Task: estimate the HSE result for GaHf₂Nb₂ (space group I4/mmm).
Answer: conventional cell volume 190.2 Å³ and number of formula units Z 2

Q: What does GGA-PBEsol give for TaW2 (space group I4/mmm)?
A: The cell volume V is 97.52 Å³, the number of formula units Z is 2 and the volume per atom is 16.25 Å³.

Task: estimate the HSE06+D3 result for AgCuS (space group Pnma).
Answer: volume of the conventional unit cell (Z = 4) 199.2 Å³

Q: What does r²SCAN+D3(BJ) give for C₂SiZr (space group P6₃mc)?
A: The cell volume V (8 atoms) is 105.4 Å³.

Q: What does GGA-PBEsol give for NiAg7 (space group Fm-3m)?
A: The cell volume is 508.1 Å³ and the number of formula units Z is 4.

Q: What does PET-OMAD-S (machine-learned potential) give for Mg₆S₅Te (space group C222)?
A: The conventional cell volume is 577.8 Å³ and the number of atoms in the cell is 24.

Task: estimate the GFN1-xTB (tight binding) result for ordered Ga₀.₇₅Al₀.₂₅P (space group P4̄3m).
Answer: unit cell volume 177.7 Å³, number of atoms in the cell 8 and volume per atom 22.21 Å³

Q: What does r²SCAN give for Sc₈Te₃ (space group C2/m)?
A: The volume of the unit cell (Z = 8) is 2117 Å³.

Q: What does r²SCAN give for C14 Mn₂Nb?
A: The unit cell volume (12 atoms) is 176.8 Å³.

Q: What does SevenNet-l3i5 (machine-learned potential) give for BaCO₃ (barium carbonate) (space group R32)?
A: The volume of the unit cell (hexagonal axes) is 264.7 Å³, the number of atoms in the cell is 15 and the volume per atom is 17.64 Å³.

Q: What does GGA-PBEsol give for ZnGe3O7 (space group C2)?
A: The conventional cell volume (22 atoms) is 244.7 Å³ and the volume per atom is 11.12 Å³.

Q: What does r²SCAN+rVV10 give for Mn₂RhTe₆ (space group C2/m)?
A: The volume of the unit cell (18 atoms) is 461.3 Å³.

Q: What does optB88-vdW give for PbSTeZn (space group P4/mmm)?
A: The unit cell volume is 108.5 Å³, the number of atoms in the cell is 4 and the volume per atom is 27.11 Å³.

Q: What does r²SCAN+rVV10 give for HgAlSbTe (space group R3m)?
A: The volume of the unit cell (hexagonal axes, 12 atoms) is 379.3 Å³ and the volume per atom is 31.61 Å³.

Task: estimate the LDA result for Pb2ZnSSe2 (space group Imm2).
Answer: cell volume 278.0 Å³ and number of formula units Z 2

Q: What does LDA give for ZrTiN2Cl2 (space group Pmm2)?
A: The volume of the unit cell is 102.6 Å³ and the number of atoms in the cell is 6.

Q: What does r²SCAN give for B₂Co₆Ga (space group Immm)?
A: The conventional cell volume (Z = 4) is 346.3 Å³.

Task: estimate the r²SCAN result for Na2NdDyS4 (space group P2/m).
Answer: unit cell volume (Z = 1) 188.2 Å³ and volume per atom 23.53 Å³

Task: estimate the GGA-PBEsol result for CoFe₂Pd (space group P3m1).
Answer: conventional cell volume (4 atoms) 48.62 Å³

Task: estimate the r²SCAN result for zinc-blende ZnSe (space group F-43m).
Answer: unit cell volume (Z = 4) 181.8 Å³

Task: estimate the r²SCAN+rVV10 result for CdI (space group P3̄m1).
Answer: cell volume V 148.2 Å³ and number of formula units Z 2

Q: What does r²SCAN give for Co₂CuNi₃ (space group P4/mmm)?
A: The volume of the conventional unit cell is 64.26 Å³ and the number of formula units Z is 1.

Q: What does Stillinger-Weber (force field) give for ordered Cd₀.₂Hg₀.₈Se (space group I4̄)?
A: The volume of the unit cell (20 atoms) is 561.1 Å³ and the volume per atom is 28.05 Å³.

Task: estimate the r²SCAN+rVV10 result for Pu₄S₈Sr (space group C2/m).
Answer: cell volume V (Z = 2) 777.9 Å³